{"compound": "Na2HgCl4", "space_group": "Cmmm", "method": "r2SCAN+rVV10", "theoretical least direct gap with spin-orbit coupling [eV]": 2.86}